Compound	Space group	Method	Constant-volume heat capacity (Cv, 50 K) [J/(mol K)]	Constant-volume heat capacity (Cv, 100 K) [J/(mol K)]	Constant-volume heat capacity (Cv, 200 K) [J/(mol K)]	Constant-volume heat capacity (Cv, 298 K) [J/(mol K)]	Constant-volume heat capacity (Cv, 600 K) [J/(mol K)]	Constant-volume heat capacity (Cv, 1000 K) [J/(mol K)]
Mn3RhS6	R-3	r2SCAN	49	128	203	227	243	247
γ-Bi2MoO6	-	r2SCAN	44.1	89.1	147.6	177.3	209.7	218.7
Rb2AgF5	P4/mmm	r2SCAN	74.4	124.8	166.4	181.6	194.4	197.6
C14H10O6U	C2/m	r²SCAN+rVV10	74	143	236	316	505	623
Ba2FeGe2O7	P-42_1m	r²SCAN+U	62	126	197	235	278	292
BaPdO2	Cmcm	r2SCAN	23.2	46.4	71.6	84.0	95.2	98.0
vanadium antimonate (VSbO4)	I4_1md	r2SCAN	7.8	33.6	81.0	108.0	136.8	144.6
Sr3V2H2O5	Immm	r2SCAN	32	98	179	220	268	286
RaZnAsF	P4/nmm	r2SCAN	38.8	71.2	90.4	95.2	98.8	99.2
CoRhAsO6	P-31c	r²SCAN+U	14.4	52.2	120.6	162.0	205.2	216.9
TlPrMo2O8	P4/nnc	r2SCAN	66	128	196	230	275	289
PtAg3	Pm-3m	r2SCAN	46.0	79.2	94.0	97.2	99.2	99.6
YSbSe3	P2_1/m	r²SCAN+rVV10	51.0	93.5	115.5	120.5	123.5	124.5
K2PbP4O12	I-4	r2SCAN	86	162	258	317	410	446
EuAl2Cl8	P2/c	r²SCAN+rVV10	97	167	223	246	266	272
Rb2NaRhCl6	P-3m1	r²SCAN+rVV10	91	163	219	234	245	248
Ag2CdGeTeSe3	Cm	r²SCAN+rVV10	93.6	149.6	184.0	192.0	197.6	199.2
wolframite indium orthotantalate (InTaO4)	P2/c	r2SCAN	17.4	46.8	89.4	112.8	138.0	145.2
CaMgIn2	Fm-3m	r2SCAN	45.2	76.0	92.4	96.4	98.8	99.6
TiPN3	Amm2	r2SCAN	5.5	22.0	54.0	76.5	107.0	117.5
Na3BiO3	I-43m	r2SCAN	31.5	81.2	131.6	150.5	168.0	172.2
Ba2Ag2TeSeF2	P4mm	r2SCAN	96.0	152.8	184.8	192.8	197.6	199.2
BiMg2O4	Fd-3m	r2SCAN	18.9	51.1	111.3	139.3	164.5	170.8
CdBeSe2	I-42d	r2SCAN	29.6	56.0	79.6	88.8	96.8	98.8
Al2GeO4	Ama2	r2SCAN	16.8	46.2	91.7	120.4	156.1	167.3
SrCa2BiN	P4/mmm	r²SCAN+rVV10	41.5	77.5	106.0	115.5	122.0	124.0
K2B2S7	C2/c	r2SCAN	63	122	187	221	257	268
Ba3MnSb2O9	C2/c	r²SCAN+U	78	162	258	306	352	366
zinc diazide (Zn(N3)2)	C2	r2SCAN	33.6	64.4	97.3	115.5	142.8	158.2
La2Ni2O5	P4_2/m	r²SCAN+U	26.1	72.9	144.0	179.1	211.5	219.6
In2GeTe	I-42d	r²SCAN+rVV10	46.4	75.2	92.0	96.0	98.8	99.6
LaPS	Pnma	r2SCAN	16.5	42.3	63.3	69.3	73.5	74.4